DFT results

HSE06 gives Hf2NbSi2Ge (Cmmm, orthorhombic) (on the lattice of Hf2VSi2Ge) a calculated energy band gap of 0.00 eV. r²SCAN gives Sr3Mg2Au3In (Amm2, orthorhombic) a calculated energy band gap of 0.00 eV.